When KTaSiO5 [Cm] is calculated with PBE0, the volume is 14.0 Å³ per atom.